A niobium-on-lutetium antisite in monoclinic LuNbO4 (#13) was studied in r2SCAN with HSE06 band edges, where its double donor level (2+/+) above Ev equals 3.05 eV, its double donor level (2+/+) below Ec equals 1.93 eV, its donor level (+/0) above Ev equals 4.07 eV, its donor level (+/0) below Ec equals 0.90 eV, its acceptor level (0/-) above Ev equals 4.41 eV and its acceptor level (0/-) below Ec equals 0.56 eV.
C17H15BrO3 (P-1) was studied in r2SCAN+rVV10, where its electron occupation of the 2p subshell per carbon atom equals 2.7, its DOS-weighted average of E − E_VBM over occupied C 2p states equals -5.50 eV, its electron occupation of the 1s subshell per hydrogen atom equals 0.7, its DOS-weighted average of E − E_VBM over occupied H 1s states equals -6.07 eV, its electron occupation of the 2p subshell per oxygen atom equals 4.3 and its DOS-weighted average of E − E_VBM over occupied O 2p states equals -4.62 eV.
Within rigid-ion Morse (force field), orthorhombic SnSi2O6 (#21) (C222 ordered phase, 33% dissimilar pairs) is found to have an energy relative to the C222 ordering with 67% unlike pairs of 30.70 meV atom⁻¹.
S on F's site in Pr5Si2O8(SeO3)3F (P-1) (in the growth that favours it most) was studied in r2SCAN with HSE06 band edges (remark: further charges may be stable), where its formation energy with the Fermi level at midgap equals 4.75 eV.
rhombohedral VRuCoSi3 (#160) ((0001) biaxial strain, ε = -1%) was studied in DFT (r2SCAN), where its minimum optical phonon frequency ω_min at the Γ point (imaginary modes negative) equals 164.0 cm^-1.
Within DFT (r2SCAN), tetragonal Pt3Ag (#123) is found to have a Pt spin moment magnitude (with SOC) of 0.00 Bohr magnetons.
tetragonal VRuPt2 (#123) was studied in DFT (r2SCAN), where its elastic modulus c11 equals 412 GPa, its elastic modulus c12 equals 204 GPa, its elastic modulus c13 equals 179 GPa, its elastic modulus c33 equals 446 GPa, its elastic modulus c44 equals 196 GPa and its elastic modulus c66 equals 208 GPa.
Within DFT (r2SCAN), Y12MgCo6 (Im-3) is found to have a shortest Co–Co distance of 2.17 Å, a nearest-neighbour bond length d(Y–Co) of 2.72 Å and a nearest-neighbour bond length d(Y–Mg) of 3.53 Å.
2H-LiNbS2 (P63/mmc) was studied in DFT (r2SCAN) (remark: without LO-TO splitting), where its highest-frequency Γ mode without LO–TO splitting equals 460 cm^-1.
rhombohedral GaGeSb (#166) was studied in r2SCAN+rVV10, where its modulus of rigidity (G) equals 35.7 GPa, its Young's modulus E equals 89.0 GPa, its Poisson ratio equals 0.25, its mass per unit volume equals 5.50 g/cm3, its bulk modulus of elasticity equals 58.5 GPa and its AU equals 0.21.
Within r2SCAN+rVV10 with HSE06 band edges, a rhombohedral NiS(11-20) contact on orthorhombic GeAsSe(001) (remark: this method failed a lab check: a barrier's change between two metals on one substrate) is found to have an Ec − EF at the interface of 1.67 eV and an EF − Ev at the interface of 0.60 eV.
Within DFT (r2SCAN), VCrAlC (R3m) is found to have a size of the Cr NMR quadrupolar coupling CQ of 3.14 MHz, a highest-frequency Cr NQR line of 1.75 MHz, a zz component of the Al electric-field-gradient tensor in its principal axis system of -3.05 ×10²¹ V/m², an EFG asymmetry parameter η at the Al site of 0.06, a size of the Al NMR quadrupolar coupling CQ of 10.8 MHz and a highest-frequency Al NQR line of 3.24 MHz.
tetragonal Sr5Mn5O13 (#83) (temperature: 300 K) was studied in r2SCAN+U, where its median mean free path Λ of thermal energy carriers equals 30 nm, its median vg of heat-carrying phonons equals 3.5 km s⁻¹ and its median τ of heat-carrying phonons equals 8.3 ps.
Cs2MgCd2Se4 (C2/m) was studied in r2SCAN+rVV10, where its effective mass of electrons equals 0.24 m_0.
Nb3InN (Cmcm) was studied in HSEsol, where its theoretical electronic band gap equals 0.0 eV.
rhombohedral ordered Ga0.8Al0.2Sb (#160) was studied in hybrid DFT (HSE06), where its theoretical electronic band gap equals 0.9 eV. In the lab, Ga0.8Al0.2Sb (alloy, F-43m) shows a band gap of 0.94 eV (300 K, cast ingot, p-type 8.6e17 to 2.8e18 cm-3, optical).
Mg on Sc's site in Sc2GeSe4 (Fd-3m) (in the growth that favours it most) was studied in r2SCAN+rVV10 with HSE06 band edges, where its formation energy with the Fermi level at midgap equals -0.30 eV.
Within hybrid DFT (HSE06), triclinic C7H11NO8Sr (#2) is found to have a theoretical electronic band gap of 4.8 eV.
Within DFT (r2SCAN), tetragonal SrCo2P4 (#139) is found to have a ρλ along the worst axis of 16.7 ×10⁻¹⁶ Ω m² and a current spin polarisation P of 9 %.
tetragonal Y2AuZn4Ga3 (#115) was studied in DFT (r2SCAN), where its incompressibility equals 92 GPa.
Within DFT (r2SCAN), hexagonal Zr2NiAsP (#194) is found to have a ħω_ph at 50% of cumulative ρ(77 K) of 15 meV.
tetragonal La2TiPd3As4 (#115) was studied in r2SCAN + spin-orbit coupling, where its anisotropy constant K equals -0.082 MJ/m³, its MAE equals -0.10 meV per magnetic atom and its spin magnetization μ₀M equals 0.07 T.
Within r2SCAN with HSE06 band edges, interstitial H in YMo2SbO9 (C2/c) is found to have a donor level (+/0) above Ev of 2.81 eV, a donor level (+/0) below Ec of 1.42 eV, an acceptor level (0/-) above Ev of 3.20 eV and an acceptor level (0/-) below Ec of 1.03 eV.
Within DFT (r2SCAN), Sc4Cu2In5 (P2/m) is found to have an imaginary part of the dielectric constant due to interband transitions at 3 eV of 14 and an imaginary part of the dielectric constant due to interband transitions at 5 eV of 7.9.
A neutral vacant selenium site in γ-MnSe (in the selenium-rich limit) was studied in DFT (r2SCAN), where its E_form equals 4.1 eV.
hexagonal Ac2Rh2I (#187) was studied in r2SCAN+rVV10, where its Bader partial charge averaged over Ac sites equals 1.59 e, its Bader partial charge averaged over Rh sites equals -1.16 e and its Bader partial charge averaged over I sites equals -0.87 e.
CaLa2PdPt2Sn3 (Amm2) was studied in DFT (r2SCAN), where its nearest-neighbour bond length d(Pd–Sn) equals 2.81 Å, its nearest-neighbour bond length d(Pt–Sn) equals 2.88 Å, its nearest-neighbour bond length d(La–Pt) equals 3.06 Å and its nearest-neighbour bond length d(Ca–Pd) equals 3.11 Å.
tetragonal Rh2TaSi (#139) was studied in DFT (r2SCAN), where its ħω_p equals 4.47 eV, its rms electron group velocity at EF equals 4.40 ×10⁵ m/s, its ρλ equals 12.0 ×10⁻¹⁶ Ω m², its ωp,min equals 4.34 eV, its Drude plasma energy (maximum over directions) equals 4.71 eV and its ρλ product along the best axis equals 11.2 ×10⁻¹⁶ Ω m².
Within r2SCAN + spin-orbit coupling, tetragonal LaCdAsO (#129) is found to have a spin splitting ΔEVB of 0.00 meV, a spin-splitting coefficient αVB of 0.00 eV Å, a conduction-electron spin splitting of 0.00 meV and a conduction-band spin-splitting constant α of 0.00 eV Å.
triclinic K2Ga2O(PO4)2 (#2) was studied in DFT (r2SCAN), where its formation energy equals -2.3 eV atom⁻¹.
hexagonal NaAlAsH (#186) (+1% uniaxial deformation along [11-20]) was studied in DFT (r2SCAN), where its lattice parameter a equals 3.988 Å, its cell length c equals 10.78 Å, its mass per unit volume equals 2.799 g/cm3, its average nearest-neighbor distance equals 2.052 Å, its min. Al–1NN distance equals 1.656 Å and its longest Al–neighbour distance in the first coordination sphere equals 1.656 Å.
tetragonal ZnBeS2 (#122) was studied in DD-r2SCANH with spin-orbit coupling, where its Eg^dir − Eg (DD-r2SCANH) equals 0.00 eV.